Computed values

Calculations on V_Mg in MgGa2GeN4 [I-42m] with r2SCAN with HSE06 band edges yield an emission width at 300 K (electron capture at charge -1) of 0.49 eV. Calculations on Ca_i in calcium metavanadate [C2/m] with r2SCAN with HSE06 band edges (remark: further charges may be stable) yield an emission width at 300 K (hole capture at charge +1) of 0.47 eV.